DFT results

rhombohedral YKS₂ (R3̄m, #166) by DFT (r2SCAN) -> unit-cell volume (hexagonal axes) 310.6 Å³, number of formula units Z 3